DFT results

1. rhombohedral LiBeSb in #160: HSE06 with spin-orbit coupling where it matters average electron effective mass 0.39 m_e
2. monoclinic HfSe3 in #11: r2SCAN+rVV10 average electron effective mass 0.39 m_e
3. ZB InP, +1% biaxial strain in the (111) plane: DFT (PBEsol) average electron effective mass 0.04 m_e [measured: unstrained InP (F-43m): electron mass 0.077 m_e (at Γ)]
4. rock-salt SrS in Fm-3m, +1.5% biaxial strain in the (001) plane, other dimensions held: DFT (PBE) (remark: doubtful) average electron effective mass 0.42 m_e
5. rhombohedral NaGeP in #160: DFT (PBE) average electron effective mass 0.27 m_e
6. cubic NaLi3I4 in #221: DFT (PBE) average electron effective mass 0.29 m_e
7. trigonal TiSiC2 in #156, +2.25% uniaxial strain along [11-20]: DFT (PBEsol) average electron effective mass 0.26 m_e
8. tetragonal FeGa3As4 in #115: r2SCAN+rVV10 average electron effective mass 1.09 m_e
9. triclinic LiBiV4O12 in #2: LDA+U (remark: doubtful) average electron effective mass 2.09 m_e
10. calcite CaCO3 in #167, at 10 GPa: DFT (PBEsol) (remark: doubtful) average electron effective mass 1.72 m_e
11. cubic Rb4ICl3 in #221: revPBE average electron effective mass 0.42 m_e
12. cubic BaSrHfZrO6 in #216: r2SCAN meta-GGA average electron effective mass 0.54 m_e